crystal, symmetry, case, functional, magnetic-ion share of the DMFT DOS at the gap edge where that share is smaller (0 if gapless or if a wide band sets the gap) [%]
Nb₄BaK₃O₁₂, "Im3̄m, #229", "double counting: following, bands: r2scan, kelvin: 600", r2SCAN+DMFT at 600 K, 0.00
Mn₂Ti Laves phase, -, "u: 6.6, j: 0.9, double counting: fixed, bands: r2scan, kelvin: 600", "r2SCAN+DMFT at 600 K with U = 6.6 eV, J = 0.9 eV and a fixed double counting", 0.00
VNbCs₂S₅, "Cm, #8", "double counting: fixed, bands: r2scan, kelvin: 600", r2SCAN+DMFT at 600 K with a fixed double counting, 0.00
CuB₂O₄, "I4̄, #82", "double counting: following, bands: r2scan, kelvin: 600", r2SCAN+DMFT at 600 K, 77
Pd₈CoTiSc₂, "P4/mmm, #123", "j: 0.5, double counting: fixed, bands: pbesol, kelvin: 600", PBEsol+DMFT at 600 K with J = 0.5 eV and a fixed double counting, 0.00
Mo₂MgO₄, "Fd3̄m, #227", "u: 3.8, double counting: following, bands: pbesol, kelvin: 600", PBEsol+DMFT at 600 K with U = 3.8 eV, 0.00
V₄C, "I4₁/amd, #141", -, r2SCAN+DMFT at 600 K with a fixed double counting, 0.00
Hf3Cr3Si3H2, Pmmn, "double counting: fixed, bands: r2scan, kelvin: 600", r2SCAN+DMFT at 600 K with a fixed double counting, 0.00
half-Heusler MnNiSb, F-43m, "double counting: fixed, kelvin: 600", r2SCAN+DMFT at 600 K with a fixed double counting, 0.00
AuNiS₂, "R3̄m, #166", "double counting: fixed, bands: pbesol, kelvin: 600", PBEsol+DMFT at 600 K with a fixed double counting, 0.00
W2MnB4, Immm, "double counting: fixed, bands: r2scan, kelvin: 600", r2SCAN+DMFT at 600 K with a fixed double counting, 0.00